First-principles data

## NbRhGe (F-43m)
GGA-PBEsol results
unit-cell volume (Z = 4): 206.3 Å³

## LaPtAs (I41md, no. 109)
HSE03 results
unit-cell volume: 271.2 Å³
number of atoms in the cell: 12

## Ba3SrTa2O9 (P-3m1, no. 164)
r²SCAN results
unit-cell volume (15 atoms): 233.1 Å³
volume per atom: 15.54 Å³

## Li4RaP2 (R-3m, no. 166)
r²SCAN results
unit-cell volume (hexagonal axes): 419.6 Å³
number of formula units Z: 3
volume per atom: 19.98 Å³

## CuAu-type NaBi
GGA-PBEsol results
unit-cell volume: 56.07 Å³
number of atoms in the cell: 2

## TaTiC2 (R3m)
GGA-PBEsol results
unit-cell volume (hexagonal axes): 159.8 Å³
number of atoms in the cell: 12

## In4GaBi5 (I-4m2, no. 119)
GGA-PBE results
unit-cell volume: 777.7 Å³
number of formula units Z: 2

## Al6PAs2Sb3 (Pm, no. 6)
PET-OMat-S (machine-learned potential) results
unit-cell volume (12 atoms): 313.9 Å³

## Ti2SiF2 (P-3m1, no. 164)
r²SCAN+D3(BJ) results
unit-cell volume: 62.66 Å³
number of formula units Z: 1

## Ti3C2Si MAX phase
r²SCAN results
unit-cell volume: 144.1 Å³
number of atoms in the cell: 12
volume per atom: 12.01 Å³

## InGa3PSb3 (Cm, no. 8)
HSE results
unit-cell volume (16 atoms): 365.2 Å³

## YMg11Al (C2/m, no. 12)
r²SCAN results
unit-cell volume: 593.3 Å³
number of atoms in the cell: 26

## La8ScMg2 (C2/m, no. 12)
r²SCAN results
unit-cell volume: 744.9 Å³
number of atoms in the cell: 22

## Ti4NbCo5 (P4/mmm, no. 123)
r²SCAN results
remark: doubtful
unit-cell volume (Z = 1): 136.1 Å³
volume per atom: 13.61 Å³

## Pb2MgSnSe4 (P2/m, no. 10)
GGA-PBEsol results
unit-cell volume (Z = 1): 207.2 Å³

## NbCu3 (P63/mmc, no. 194)
GGA-PBEsol results
unit-cell volume: 104.7 Å³
number of formula units Z: 2

## PdFe2 (C2/c)
MACE-MPA-0 (machine-learned potential) results
unit-cell volume: 160.8 Å³
number of atoms in the cell: 12

## SnGe (F-43m)
GGA-PBEsol results
unit-cell volume: 228.5 Å³
number of atoms in the cell: 8

## NdVO3 (Pm-3m, no. 221)
SevenNet-l3i5 (machine-learned potential) results
unit-cell volume (5 atoms): 60.65 Å³

## CaYO4 (Cm, no. 8)
r²SCAN results
unit-cell volume: 161.6 Å³
number of atoms in the cell: 12

## WC-type NbN (P-6m2, no. 187)
SCAN results
unit-cell volume (2 atoms): 21.54 Å³

## defect chalcopyrite CdGa2Te4 (I-4, no. 82)
r²SCAN results
unit-cell volume: 460.0 Å³
number of formula units Z: 2
volume per atom: 32.86 Å³

## Nb6Pd7 (R-3m, no. 166)
HSE results
unit-cell volume (hexagonal axes, 39 atoms): 633.6 Å³

## Cd2AgAlTe4 (I-42m, no. 121)
GGA-PBEsol results
unit-cell volume: 512.1 Å³
number of formula units Z: 2

## Sr2Eu3Ge10 (P-3m1, no. 164)
PBE+U results
unit-cell volume: 382.5 Å³
number of formula units Z: 1
volume per atom: 25.50 Å³

## HfZr2Se6 (P-31m, no. 162)
rev-vdW-DF2 results
unit-cell volume (Z = 1): 227.4 Å³

## Sc2Co5IrB4 (Cmmm, no. 65)
GGA-PBEsol results
unit-cell volume: 250.2 Å³
number of atoms in the cell: 24
volume per atom: 10.42 Å³

## CuHfN2 (I41/amd)
GGA-PBEsol results
unit-cell volume (Z = 4): 178.7 Å³

## Ta2SiB (P63/mmc)
GGA-PBEsol results
unit-cell volume (8 atoms): 112.4 Å³
volume per atom: 14.05 Å³

## Ba9Sn3N2 (P-3m1, no. 164)
r²SCAN results
unit-cell volume: 511.8 Å³
number of atoms in the cell: 14

## RbSrLaWO6 (F-43m, no. 216)
GGA-PBEsol results
unit-cell volume (Z = 4): 625.5 Å³

## Ca2Ru3O8 (C2/m, no. 12)
HSE results
remark: doubtful: the cell isn't fully relaxed
unit-cell volume: 317.3 Å³
number of formula units Z: 2
volume per atom: 12.20 Å³